Simulation summary

Q: What does r²SCAN+rVV10 give for Nb5Mo [Cmmm]?
A: The volume of the conventional unit cell (Z = 2) is 208.9 Å³ and the volume per atom is 17.41 Å³.

Q: What does GFN1-xTB (tight binding) give for trigonal Al6NP4As [P3m1, no. 156]?
A: The unit-cell volume (Z = 1) is 240.2 Å³.

Q: What does r²SCAN+U give for rhombohedral Cs2NiFeO4 [R-3, no. 148]?
A: The volume of the conventional unit cell (hexagonal axes) is 872.2 Å³ and the number of atoms in the cell is 48.

Q: What does DFT-r2SCAN give for hexagonal Ce2Co12P7 [P-6, no. 174]?
A: The unit cell volume (21 atoms) is 253.7 Å³ and the volume per atom is 12.08 Å³.

Task: estimate the BKS (force field) result for orthorhombic tridymite (SiO2) [C222_1, no. 20].
Answer: unit cell volume 355.4 Å³ and number of atoms in the cell 24

Q: What does DFT-r2SCAN give for monoclinic Y2Hf2O7 [Cm, no. 8]?
A: The volume of the conventional unit cell is 557.9 Å³ and the number of formula units Z is 4.

Task: estimate the PBE0 result for SrSiF6 [F-43m].
Answer: cell volume V (32 atoms) 447.4 Å³

Task: estimate the DFT-PBEsol result for orthorhombic Mg14VGa [Amm2, no. 38].
Answer: unit cell volume 676.8 Å³ and number of formula units Z 2

Task: estimate the mBEEF result for Ba2ZrPdO6 [Fm-3m].
Answer: cell volume V 551.6 Å³ and number of atoms in the cell 40

Q: What does DFT-r2SCAN give for tetragonal SrPd2P2 [I4/mmm, no. 139]?
A: The unit cell volume is 176.5 Å³ and the number of formula units Z is 2.

Q: What does BEEF-vdW give for rock-salt YbSe?
A: The unit cell volume (Z = 4) is 211.2 Å³.

Task: estimate the DFT-r2SCAN result for tetragonal Ti2PtNi2 [P4/mbm, no. 127].
Answer: cell volume V 133.8 Å³, number of formula units Z 2 and volume per atom 13.38 Å³

Task: estimate the PET-OMAD-S (machine-learned potential) result for Mg4SnS5 [Immm].
Answer: conventional cell volume 374.9 Å³ and number of atoms in the cell 20

Task: estimate the DFT-r2SCAN result for trigonal ZrTiMo [P3m1, no. 156].
Answer: cell volume (3 atoms) 54.25 Å³

Q: What does DFT-PBE give for trigonal TiO2 [P3_221, no. 154]?
A: The volume of the unit cell (9 atoms) is 181.4 Å³.

Q: What does DFT-r2SCAN give for CaNiGe2 [Cmcm]?
A: The cell volume (16 atoms) is 291.4 Å³ and the volume per atom is 18.21 Å³.